Computed values

According to r2SCAN, La6RuAu5 (Immm) has an energy above hull of 73 meV/atom, a cohesive energy of 4.64 eV/atom, a states at Fermi level of 0.80 per eV per atom, an unenhanced Sommerfeld coefficient of 22.6 mJ/(mol K²), a density of 10.25 g/cm³ and a formation energy with spin-orbit coupling of -0.737 eV/atom. At the r2SCAN+rVV10 level, Ba$_{2}$Cu (I4/mmm) shows an energy above hull of 54 meV/atom, a cohesive energy of 2.82 eV/atom, a states at Fermi level of 0.73 per eV per atom, an unenhanced Sommerfeld coefficient of 5.16 mJ/(mol K²) and a density of 4.80 g/cm³.